Calculated properties

## Sr2ScAlSe5 [Cmc21, #36]
r2SCAN+SOC results
carrier concentration n = p in the undoped material at 900 K: 1.7e+15 cm^-3

## Pm-3m KMnF3(100) deposited on Fd-3m Ge(100)
r2SCAN+rVV10 with HSE06 band edges results
valence band offset E_v(film) − E_v(substrate): -2.47 eV
conduction band offset E_c(film) − E_c(substrate): 1.94 eV